{"compound": "Zr10AlIn6Sn", "space_group": "P-31m", "method": "PBEsol", "volume of the unit cell [Å³]": 384.1, "number of formula units Z": 1}
{"compound": "ReLaBaN4", "space_group": "P21/m", "method": "r²SCAN", "unit-cell volume (14 atoms) [Å³]": 264.3, "volume per atom [Å³]": 18.88}
{"compound": "TaNbAl6", "space_group": "C2/m", "method": "PBEsol", "cell volume [Å³]": 249.9, "number of formula units Z": 2}
{"compound": "Co3GdBaB3F", "space_group": "P4/nmm", "method": "r²SCAN", "unit cell volume (Z = 2) [Å³]": 244.3, "volume per atom [Å³]": 13.57}
{"compound": "Pd4SrAs2", "space_group": "P42/mnm", "method": "r²SCAN", "unit-cell volume [Å³]": 251.0, "number of atoms in the cell": 14}
{"compound": "TaSc3O7", "space_group": "C2221", "method": "MACE-MPA-0 (machine-learned potential)", "unit cell volume (44 atoms) [Å³]": 527.0, "volume per atom [Å³]": 11.98}
{"compound": "Ga2MgSc2", "space_group": "P4/mbm", "method": "PBE", "volume of the conventional unit cell [Å³]": 201.4, "number of atoms in the cell": 10, "volume per atom [Å³]": 20.14}
{"compound": "K4HgO3", "space_group": "C2/m", "method": "r²SCAN", "conventional cell volume [Å³]": 353.8, "number of formula units Z": 2}
{"compound": "GaK4Br5", "space_group": "I4", "method": "PBEsol", "cell volume V [Å³]": 679.8, "number of atoms in the cell": 20}
{"compound": "Mg5Zn11O(OH)15F15", "space_group": "P1", "method": "r²SCAN", "conventional cell volume (Z = 1) [Å³]": 566.7}
{"compound": "CuTa", "space_group": "R-3m", "method": "PBE", "unit cell volume (hexagonal axes, Z = 3) [Å³]": 93.06}
{"compound": "NbVN2", "space_group": "P-6m2", "method": "PBE", "unit cell volume (4 atoms) [Å³]": 39.36}